Simulation summary

HgC4N3H5Cl2 (P21/m), (011) surface, ending in half a plane of Hg over H by r²SCAN+rVV10 -> shift of the outer Hg atoms toward the vacuum, relative to the slab midplane -0.21 Å
ZnSnSSe (#8) by DFT-PBEsol -> theoretical direct band gap 1.445 eV